hexagonal Mn₃RhSc₂ (P6₃/mmc, No. 194)
functional: r2SCAN
G: 56.3 GPa
Young modulus: 140 GPa
Poisson coefficient: 0.25
crystallographic density Dx: 5.99 g/cc
bulk modulus of elasticity: 91.3 GPa
universal anisotropy: 0.13

tetragonal AlHfRu₂ (P4/mmm, No. 123)
functional: r2SCAN
G: 97.9 GPa
Young modulus: 255 GPa
Poisson coefficient: 0.30
crystallographic density Dx: 11.2 g/cc
bulk modulus of elasticity: 212 GPa
universal anisotropy: 0.41

monoclinic AuBa₇Pd₄ (Cm, No. 8)
functional: r2SCAN
G: 9.7 GPa
Young modulus: 25.6 GPa
Poisson coefficient: 0.33
crystallographic density Dx: 5.83 g/cc
bulk modulus of elasticity: 24.3 GPa
universal anisotropy: 1.0

orthorhombic Pd₂Y₆Zn (Immm, No. 71)
functional: r2SCAN
G: 22 GPa
Young modulus: 59 GPa

monoclinic AgAu₂Cu₂Pd₂ (C2/m, No. 12)
functional: r2SCAN
G: 36.5 GPa
Young modulus: 102 GPa
Poisson coefficient: 0.39
crystallographic density Dx: 13.3 g/cc
bulk modulus of elasticity: 155 GPa
universal anisotropy: 2.8

Sc4Sb2TeSe (P2/m)
functional: r2SCAN
G: 43.3 GPa
Young modulus: 108 GPa
Poisson coefficient: 0.25
crystallographic density Dx: 5.40 g/cc
bulk modulus of elasticity: 71.1 GPa
universal anisotropy: 0.84

rhombohedral GeNb₃O₂₄P₆ (R3, No. 146)
functional: r2SCAN
G: 42.9 GPa
Young modulus: 105 GPa
Poisson coefficient: 0.22
crystallographic density Dx: 3.28 g/cc
bulk modulus of elasticity: 61.9 GPa
universal anisotropy: 1.6

rhombohedral Cu₂Mg₄Pt (R3̄m, No. 166)
functional: r2SCAN
G: 34.4 GPa
Young modulus: 88.7 GPa
Poisson coefficient: 0.29
crystallographic density Dx: 5.83 g/cc
bulk modulus of elasticity: 70.0 GPa
universal anisotropy: 0.20

tetragonal Ni₄YZn₈ (I4/mmm, No. 139)
functional: r2SCAN
G: 52.7 GPa
Young modulus: 139 GPa
Poisson coefficient: 0.32
crystallographic density Dx: 7.89 g/cc
bulk modulus of elasticity: 126 GPa
universal anisotropy: 1.1

orthorhombic cesium copper tribromide (CsCuBr₃) (C222₁, No. 20)
functional: r²SCAN+rVV10
G: 11.7 GPa
Young modulus: 28.9 GPa
Poisson coefficient: 0.23
crystallographic density Dx: 4.86 g/cc
bulk modulus of elasticity: 17.9 GPa
universal anisotropy: 0.11

tetragonal Al₂Cu₂Dy (I4/mmm, No. 139)
functional: PBEsol
G: 45 GPa
Young modulus: 119 GPa

NiAsSe (P213)
functional: r2SCAN
G: 61.3 GPa
Young modulus: 155 GPa
Poisson coefficient: 0.26
crystallographic density Dx: 7.08 g/cc
bulk modulus of elasticity: 109 GPa
universal anisotropy: 0.11
experiment: NiAsSe (jolliffeite, Pa-3): density = 7.1 g/cm³ (calculated from X-ray cell)

Y5Zr3N8 (R-3m)
functional: r2SCAN
G: 150 GPa
Young modulus: 361 GPa

tetragonal CuMnTi₂ (P4/mmm, No. 123)
functional: r2SCAN
G: 58.0 GPa
Young modulus: 156 GPa
Poisson coefficient: 0.34
crystallographic density Dx: 6.53 g/cc
bulk modulus of elasticity: 165 GPa
universal anisotropy: 0.16

LiBe4 (I4/m)
functional: r2SCAN
G: 72 GPa
Young modulus: 166 GPa

monoclinic Mn₈ScTi₃ (C2/m, No. 12)
functional: r2SCAN
G: 78 GPa
Young modulus: 162 GPa

orthorhombic Nb₂O₄Sr (Pbcm, No. 57)
functional: r2SCAN
G: 80.4 GPa
Young modulus: 207 GPa
Poisson coefficient: 0.29
crystallographic density Dx: 5.97 g/cc
bulk modulus of elasticity: 159 GPa
universal anisotropy: 2.0

monoclinic HfP₆Sc₅ (C2/m, No. 12)
functional: r2SCAN
G: 77.6 GPa
Young modulus: 189 GPa
Poisson coefficient: 0.21
crystallographic density Dx: 4.39 g/cc
bulk modulus of elasticity: 110 GPa
universal anisotropy: 0.31

orthorhombic Au₃Ba₃Cu (Imm2, No. 44)
functional: r2SCAN
G: 15.8 GPa
Young modulus: 41.0 GPa
Poisson coefficient: 0.30
crystallographic density Dx: 8.17 g/cc
bulk modulus of elasticity: 33.9 GPa
universal anisotropy: 0.20

tetragonal MoNTa (P4/nmm, No. 129)
functional: r2SCAN
G: 183 GPa
Young modulus: 462 GPa

tetragonal CuGdO₂ (I4₁/amd, No. 141)
functional: r2SCAN
G: 48 GPa
Young modulus: 125 GPa

tetragonal Be₂C₂Si (P4̄m2, No. 115)
functional: r2SCAN
G: 223 GPa
Young modulus: 497 GPa

orthorhombic Ba₂In₅Zn₃ (Ibam, No. 72)
functional: r2SCAN
G: 27.4 GPa
Young modulus: 68.5 GPa
Poisson coefficient: 0.25
crystallographic density Dx: 6.56 g/cc
bulk modulus of elasticity: 45.3 GPa
universal anisotropy: 0.26

S (C2221)
functional: r²SCAN+rVV10
G: 7.3 GPa
Young modulus: 18.0 GPa
Poisson coefficient: 0.24
crystallographic density Dx: 2.15 g/cc
bulk modulus of elasticity: 11.3 GPa
universal anisotropy: 2.5
experiment: S (Fddd): Young's modulus = 19.4 GPa; S (amorphous, glassy): Poisson's ratio = 0.379 (273 K); S (octahedral (orthorhombic), Fddd): density = 2.07 g/cm³ (273 K); S (orthorhombic, Fddd): shear modulus = 5.3 GPa (single crystal, 298 K, isotropic average), bulk modulus = 7.61 GPa

triclinic C₃₂H₃₀Si₂ (P1̄, No. 2)
functional: r²SCAN+rVV10
G: 4.1 GPa
Young modulus: 10.6 GPa
Poisson coefficient: 0.30
crystallographic density Dx: 1.26 g/cc
bulk modulus of elasticity: 8.8 GPa
universal anisotropy: 5.9

La2Pd4ZnAs3 (P-4m2)
functional: r2SCAN
G: 34.3 GPa
Young modulus: 93.5 GPa
Poisson coefficient: 0.36
crystallographic density Dx: 8.51 g/cc
bulk modulus of elasticity: 113 GPa
universal anisotropy: 0.54

rhombohedral Co₄Ni₃ (R3, No. 146)
functional: r²SCAN+rVV10
G: 103 GPa
Young modulus: 268 GPa

tetragonal BiCrHfO₆ (P4₂nm, No. 102)
functional: r²SCAN+U
G: 92.8 GPa
Young modulus: 240 GPa
Poisson coefficient: 0.29
crystallographic density Dx: 8.17 g/cc
bulk modulus of elasticity: 192 GPa
universal anisotropy: 1.7

SrMg10Zn2 (Fmmm)
functional: r2SCAN
G: 25.2 GPa
Young modulus: 62.4 GPa
Poisson coefficient: 0.24
crystallographic density Dx: 2.58 g/cc
bulk modulus of elasticity: 39.5 GPa
universal anisotropy: 0.28

orthorhombic CHfTa (Pnma, No. 62)
functional: r2SCAN
G: 133 GPa
Young modulus: 330 GPa
Poisson coefficient: 0.24
crystallographic density Dx: 13.8 g/cc
bulk modulus of elasticity: 212 GPa
universal anisotropy: 0.11

tetragonal Al₄FePd₃ (P4/mmm, No. 123)
functional: r2SCAN
G: 72.1 GPa
Young modulus: 188 GPa
Poisson coefficient: 0.30
crystallographic density Dx: 7.34 g/cc
bulk modulus of elasticity: 158 GPa
universal anisotropy: 1.0

tetragonal NbNi₂Rh (P4/mmm, No. 123)
functional: r2SCAN
G: 118 GPa
Young modulus: 304 GPa
Poisson coefficient: 0.29
crystallographic density Dx: 10.1 g/cc
bulk modulus of elasticity: 242 GPa
universal anisotropy: 0.30